Calculated properties

We ran r2SCAN on Sn<sub>3</sub>Zn<sub>6</sub>Ba<sub>2</sub> in P-62m, #189 and found that its color coordinate L* is 80, its CIELAB red-green coordinate a* is -1, its b* (CIELAB color) is -1 and its chroma in the CIE L*a*b* colour space is 2.

We ran r2SCAN on GaCu<sub>3</sub>Sr<sub>2</sub>Ge<sub>4</sub> in P-4m2, #115 and found that its color coordinate L* is 74, its CIELAB red-green coordinate a* is 0.00, its b* (CIELAB color) is -3 and its chroma in the CIE L*a*b* colour space is 3.